First-principles data

As3In4P (Pmm2, No. 25) | r²SCAN+rVV10 | computed band gap: 0.3 eV
O8Sr2Zr3 (C2/m, No. 12) | HSE | computed band gap: 5.6 eV